Formula  Symmetry  Theory  Result
Y5IrS4  I4/mmm  r2SCAN  unit-cell volume (20 atoms) 436.4 Å³
LuRu3O9  P21/m  r2SCAN  volume of the unit cell (26 atoms) 293.5 Å³